TcMn2B in Cmcm
functional: r2SCAN
M$_{tot}$: 0.00 μB per formula unit